Calculated properties

β1-Cu3Al in Fm-3m by r2SCAN with the coupling to phonons → electronic heat capacity coefficient calculated with r2SCAN, after any correction for spin-orbit interaction 3.13 mJ/(mol K²)
Ti4NbC3N2 in C2/m by r2SCAN with the coupling to phonons → electronic heat capacity coefficient calculated with r2SCAN, after any correction for spin-orbit interaction 12.00 mJ/(mol K²)